{"formula": "CaAgScS3", "sg": "P21/m", "case": "Li on Ca's site, in the growth that favours it most", "xc": "r²SCAN with HSE06 band edges", "E_form at the VBM (q = 0) [eV]": 0.69, "E_form at the VBM (q = -1) [eV]": 0.71}